Computed values

Formula  Symmetry  Theory  Result
Ca3Y2Pt4  P21/c  DFT-r2SCAN  field gradient Vzz (Y) 3.12 ×10²¹ V/m²; field gradient's asymmetry (Y) 0.22
CsTiI3  C2/c  r2SCAN+U+rVV10  field gradient Vzz (Cs) 1.96 ×10²¹ V/m²; field gradient's asymmetry (Cs) 0.11; quadrupole coupling size (Cs) 0.163 MHz; highest NQR line (Cs) 0.035 MHz; field gradient Vzz (Ti) 4.24 ×10²¹ V/m²; field gradient's asymmetry (Ti) 0.71
Sc7Fe2Se2  Imm2  DFT-r2SCAN  field gradient Vzz (Fe) -4.51 ×10²¹ V/m²; field gradient's asymmetry (Fe) 0.06
Ba2AcIrO6  C2/m  DFT-r2SCAN  field gradient Vzz (Ba) -2.38 ×10²¹ V/m²; field gradient's asymmetry (Ba) 0.24; quadrupole coupling size (Ba) 13.6 MHz; highest NQR line (Ba) 6.86 MHz; field gradient Vzz (Ac) -13.8 ×10²¹ V/m²; field gradient's asymmetry (Ac) 0.20
GdPd2Si2  I4/mmm  DFT-r2SCAN  field gradient Vzz (Gd) 0.12 ×10²¹ V/m²; field gradient's asymmetry (Gd) 0.84; quadrupole coupling size (Gd) 3.63 MHz; highest NQR line (Gd) 2.01 MHz; field gradient Vzz (Pd) 1.14 ×10²¹ V/m²; field gradient's asymmetry (Pd) 0.04
Ti6AlP2  P-62m  DFT-r2SCAN  field gradient Vzz (Al) -0.60 ×10²¹ V/m²; field gradient's asymmetry (Al) 0.00; quadrupole coupling size (Al) 2.12 MHz; highest NQR line (Al) 0.636 MHz; field gradient Vzz (P) 1.89 ×10²¹ V/m²; field gradient's asymmetry (P) 0.00
YMgGe  Pnma  DFT-r2SCAN  field gradient Vzz (Y) -1.99 ×10²¹ V/m²; field gradient's asymmetry (Y) 0.85; field gradient Vzz (Mg) 0.38 ×10²¹ V/m²; field gradient's asymmetry (Mg) 0.82; quadrupole coupling size (Mg) 1.81 MHz; highest NQR line (Mg) 0.494 MHz
Y2ZrRu  Imm2  DFT-r2SCAN  field gradient Vzz (Zr) 7.55 ×10²¹ V/m²; field gradient's asymmetry (Zr) 0.18; quadrupole coupling size (Zr) 32.1 MHz; highest NQR line (Zr) 9.58 MHz; field gradient Vzz (Ru) -11.3 ×10²¹ V/m²; field gradient's asymmetry (Ru) 0.52